Crystal & Symmetry & Case & Theory & Remark & Result \\
\hline
Ca2Cu6P5 & I4/mmm & (001) surface, ending in half a plane of Ca over P & DFT-r2SCAN & - & γ$_{avg}$ 0.91 J/m²; half the trace of the mean surface stress tensor (tensile positive) 2.5 N/m \\
CoCr2Se4 & C2/m & - & DFT-PBEsol & - & V/N 17.2 Å^3/atom \\
Mg$_{2}$NOSc$_{6}$ & Fm-3m & - & DFT-r2SCAN & - & incompressibility 93 GPa \\
KLiNb$_{2}$O$_{6}$ & R3m & - & r2SCAN+D3(BJ)-ATM & without LO-TO splitting & highest phonon wavenumber at q = 0 (without LO–TO splitting) 934 1/cm \\
InOSr$_{3}$ & C2/m & - & r2SCAN+rVV10 & - & O quadrupolar coupling constant C$_{Q}$ (absolute value) 1.11 MHz; highest nuclear quadrupole resonance frequency of oxygen 0.312 MHz \\
(110)-oriented Cu$_{2}$S$_{2}$SiTe$_{2}$Zn surface & C2 & top layer half a plane of Zn, then Te, from the bulk band edges & DFT-r2SCAN & - & VBM depth below vacuum 4.50 eV \\
PuS$_{4}$Sc$_{3}$ & R-3m & - & DFT-r2SCAN & - & ε$_{1}$ at 633 nm -6.3; optical dielectric constant (imaginary part, 633 nm) 6.2 \\
Mg3Se2S & P-3m1 & - & DFT-r2SCAN & - & formation enthalpy -1.52 eV per atom \\
Br$_{6}$Cd$_{2}$Mn & P-31m & - & r2SCAN+U+rVV10 & - & Curie-Weiss temperature θ$_{CW}$ -3.9 K \\
hexagonal TaB$_{2}$(10-12)/zinc-blende ZnTe(100) Schottky contact, coincidence cell 2 & - & - & r2SCAN+rVV10 with HSE06 band edges & this method failed a lab check: a barrier's change between two metals on one substrate & E$_{c}$ − E$_{F}$ at the interface 0.700 eV; E$_{F}$ − E$_{v}$ at the interface 1.33 eV \\
CdGa$_{2}$I$_{6}$ & R3 & - & r2SCAN+rVV10 & - & calculated smallest direct gap 2.58 eV; calculated E$_{g}$ (with SOC) 1.99 eV \\
Y3Co2Ga & P4/mmm & - & DFT-r2SCAN & - & elastic stiffness constant C$_{33}$ 133.1 GPa; elastic stiffness constant C$_{44}$ 47.75 GPa; largest single-site spin moment (m$_{max}$) 1.488 Bohr magnetons; Hill-averaged Poisson ratio 0.233; aggregate compressional wave velocity V$_{P}$ 4.699 km/s; speed of sound (shear waves, polycrystal) 2.772 km/s \\
PZT 50/50 & Cm & - & MACE-MPA-0 (machine-learned potential) & - & V/N 14.4 Å^3/atom \\
BaCaSe$_{4}$Sr$_{2}$ & P2/m & - & r2SCAN and r2SCAN+rVV10 & - & highest polar longitudinal optical phonon frequency 219 1/cm \\
BaInPt & P2$_{1}$3 & - & DFT-r2SCAN & - & shear modulus G 10.0 GPa; Young's modulus 27.9 GPa; ν 0.40; volumetric mass density 7.92 g/cm^3; bulk modulus 46.8 GPa; universal anisotropy index (5G_V/G$_{R}$ + K$_{V}$/K$_{R}$ − 6) 0.03 \\
Au$_{2}$Se$_{3}$Ti & Imm2 & - & optB88-vdW & - & directionally averaged hole effective mass (harmonic mean) 0.333 mₑ \\
Bi$_{2}$O$_{7}$Y$_{2}$ & Fd-3m & - & DFT-r2SCAN & - & bulk modulus 141 GPa \\
Ca$_{2}$Cu & C2/m & - & DFT-r2SCAN & - & electric field gradient V$_{zz}$ at Cu -2.22 ×10²¹ V/m²; electric field gradient asymmetry η at the copper nucleus 0.94; Cu quadrupolar coupling constant C$_{Q}$ (absolute value) 11.8 MHz; highest nuclear quadrupole resonance frequency of copper 6.73 MHz \\
Pb$_{5}$Se$_{3}$Te$_{2}$ & Immm & - & v2-sregTM & - & calculated maximum gap around the Fermi energy 0.555 eV; calculated energy separation between the highest filled and lowest empty states 0.555 eV \\
vanadium & Im-3m & scandium substitutional (Sc$_{\mathrm{V}}$), 1 in every 32 substituted & PET-OMat-S (machine-learned potential) & - & substitutional energy 1.46 eV \\
Fm-3m MgS(100) on Fd-3m Si(110), fit 4 & - & - & r2SCAN+rVV10 with HSE06 band edges & - & VBO (film − the substrate) -2.94 eV; CBO (film − the substrate) -0.224 eV \\
O$_{6}$Pt$_{2}$Sn & C2/m & calculated at 300 K & r2SCAN+rVV10 & - & intragrain lattice thermal conductivity along a for a grain size of 100 nm 18 W/m-K; b-axis κ$_{ph}$ within one 100 nm crystallite 49 W/m-K; phonon thermal conductivity in the c direction inside one 100 nm grain 15 W/m-K \\
C$_{2}$Ti$_{5}$W & Pm & - & PET-OMat-S (machine-learned potential) & - & formation enthalpy -0.41 eV per atom \\
Pd$_{2}$PtZr & Cmcm & - & DFT-r2SCAN & - & volume-normalized absorption cross section of a small nanosphere in water (400–700 nm) 8.3 μm²/μm³; volume-normalized absorption cross section of a small nanosphere in water (700–1350 nm) 3.1 μm²/μm³ \\